Calculated properties

At the HSE level, MnNi2Ga (P4/mmm, no. 123) (remark: doubtful: it relaxed to a cell whose proportions differ from the given one's by over 8%) shows a wavenumber of the lowest-lying optical phonon at the Brillouin zone centre (negative if imaginary) of 157.0 cm^-1. At the MACE-MPA-0 (machine-learned potential) level, Pb7Se2Te5 (C2/m) shows a wavenumber of the lowest-lying optical phonon at the Brillouin zone centre (negative if imaginary) of 11.60 cm^-1. At the HSE level, SrIr2Si2 (I4/mmm, no. 139) shows a wavenumber of the lowest-lying optical phonon at the Brillouin zone centre (negative if imaginary) of 134.3 cm^-1. At the r²SCAN level, VNi (P4/mmm, no. 123) shows a wavenumber of the lowest-lying optical phonon at the Brillouin zone centre (negative if imaginary) of 206.6 cm^-1.